Formula, Functional, Remark, Result
NiAl–GaSb(100) interface, r2SCAN with HSE06 band edges, this method failed a lab check: a barrier's change between two contacts on one III–V crystal; this method failed a lab check: a barrier's change between two nitrides or other such compounds on Si or Ge, electron barrier 0.392 eV; hole barrier 0.145 eV
Ta2Si–InAlP2(001) interface, r2SCAN with HSE06 band edges, this method failed its lab check, electron barrier 1.01 eV; hole barrier 1.22 eV
Nb(110) on LiYF4(112) (scheelite structure), r2SCAN+rVV10 with HSE06 band edges, -, electron barrier 3.52 eV
"MoSi2 on Si(110), with segregated W", r2SCAN with HSE06 band edges, this method failed its lab check, electron barrier 0.56 eV; hole barrier 0.56 eV